Calculations on Au2BaSe2 (I4/mmm) with DFT (r2SCAN) yield a unit cell volume (10 atoms) of 247.5 Å³. With SevenNet-0 (machine-learned potential), we obtain for PbAu2PAs (Amm2) a unit cell volume (Z = 4) of 479.7 Å³ and a volume per atom of 23.98 Å³. Calculations on HfSc4N4 (R-3m) with DFT (r2SCAN) yield a unit cell volume (hexagonal axes, 27 atoms) of 349.1 Å³ and a volume per atom of 12.93 Å³. With DFT (r2SCAN), we obtain for Al3Ti2Hf2 (P6/mmm) a unit cell volume of 122.7 Å³ and a number of atoms in the cell of 7.